According to r²SCAN, Sc₆YZr₂ [P6̄m2] has an energy above the convex hull of 67 meV/atom, a cohesive energy per atom of 4.34 eV/atom, a DOS at E_F of 0.86 per eV per atom, a bare Sommerfeld coefficient of 18.18 mJ/(mol K²) and a mass density of 3.90 g cm⁻³. At the r²SCAN level, F₆InPt [P1̄] shows an isochoric heat capacity C_V at T = 50 K of 41.6 J/(mol K), an isochoric heat capacity C_V at T = 100 K of 90.4 J/(mol K), an isochoric heat capacity C_V at T = 200 K of 144.8 J/(mol K), an isochoric heat capacity C_V at T = 298 K of 168.8 J/(mol K), an isochoric heat capacity C_V at T = 600 K of 190.4 J/(mol K) and an isochoric heat capacity C_V at T = 1000 K of 196.0 J/(mol K). At the PBEsol+DMFT level, C₂P₂Ti₃V [P3̄m1] shows a coefficient of the T-linear term in the electronic heat capacity of 9.760 mJ/(mol K²). At the r²SCAN level, Au₆Hf₂Rh [C2/m] shows an energy above the convex hull of 48 meV/atom, a cohesive energy per atom of 4.77 eV/atom, a DOS at E_F of 0.35 per eV per atom, a bare Sommerfeld coefficient of 7.47 mJ/(mol K²), a mass density of 17.23 g cm⁻³ and a formation energy per atom including spin-orbit coupling of -0.497 eV/atom. According to r²SCAN, Mg₂SnZn [P4/mmm] has an energy above the convex hull of 132 meV/atom, a cohesive energy per atom of 2.11 eV/atom, a DOS at E_F of 0.31 per eV per atom, a bare Sommerfeld coefficient of 2.92 mJ/(mol K²), a mass density of 4.78 g cm⁻³ and a formation energy per atom including spin-orbit coupling of -0.076 eV/atom. At the PBEsol+DMFT level, NiPb₂Sn₂ [Immm] shows a coefficient of the T-linear term in the electronic heat capacity of 7.200 mJ/(mol K²). According to PBEsol+DMFT, MoN₄Ti₂V [P3m1] (on the lattice of Cr2MoVN4) has a coefficient of the T-linear term in the electronic heat capacity of 11.640 mJ/(mol K²). At the r2SCAN+rVV10 level, CTe₂Y₃ [Immm] shows an energy above the convex hull of 70 meV/atom, a cohesive energy per atom of 5.50 eV/atom, a DOS at E_F of 0.36 per eV per atom, a bare Sommerfeld coefficient of 5.16 mJ/(mol K²), a mass density of 6.00 g cm⁻³ and a formation energy per atom including spin-orbit coupling of -1.201 eV/atom. According to r²SCAN, Ba₂In₇Mg₁₂ [P3̄] has an energy above the convex hull of 35 meV/atom, a cohesive energy per atom of 2.21 eV/atom, a DOS at E_F of 0.46 per eV per atom, a bare Sommerfeld coefficient of 22.7 mJ/(mol K²) and a mass density of 4.06 g cm⁻³. At the r2SCAN+rVV10, quasi-harmonic to first order, at constant pressure, with the electrons' part, if any level, Al₁₁Cu₄Mn₁₃Te₃₂ [P4̄] shows a heat capacity at constant pressure at room temperature (r2SCAN) of 1428 J/(mol K). According to r²SCAN, Zr4Ir [I4/m] has an energy above the convex hull of 59 meV/atom, a cohesive energy per atom of 6.38 eV/atom, a DOS at E_F of 1.03 per eV per atom, a bare Sommerfeld coefficient of 12.15 mJ/(mol K²), a mass density of 8.88 g cm⁻³ and a formation energy per atom including spin-orbit coupling of -0.396 eV/atom. At the PBEsol+DMFT level, Al₂NbTaV₂ [Imm2] shows a coefficient of the T-linear term in the electronic heat capacity of 15.726 mJ/(mol K²). At the r²SCAN level, GeLa₂Ru [P2₁/m] shows an energy above the convex hull of 97 meV/atom, a cohesive energy per atom of 5.09 eV/atom, a DOS at E_F of 0.75 per eV per atom, a bare Sommerfeld coefficient of 7.04 mJ/(mol K²) and a mass density of 7.32 g cm⁻³. At the r2SCAN, harmonic level, CRu₃Zr [Pm3̄m] shows an ω_upper/ω_lower of the lowest phonon gap (r2SCAN, 1 if none) of 1.39, a vibrational zero-point energy at the r²SCAN level of 48.4 meV/atom and a r2SCAN phonon entropy S_ph(298 K) of 129.5 J/(mol K). According to r2SCAN+DMFT at 600 K with a fixed double counting, B₂Gd₃Ni₇ [P6₃/mmc] has a magnetic-ion character at the poorer band edge in DMFT, set to 0 if gapless or if a wide band determines the gap of 0.00 % and an electronic heat capacity coefficient by DMFT of 13.4 mJ/(mol K²). At the r2SCAN+rVV10 level, Br₆LiNaPb₂ [R3] shows an isochoric heat capacity C_V at T = 50 K of 140 J/(mol K), an isochoric heat capacity C_V at T = 100 K of 205 J/(mol K), an isochoric heat capacity C_V at T = 200 K of 236 J/(mol K), an isochoric heat capacity C_V at T = 298 K of 243 J/(mol K), an isochoric heat capacity C_V at T = 600 K of 248 J/(mol K) and an isochoric heat capacity C_V at T = 1000 K of 249 J/(mol K).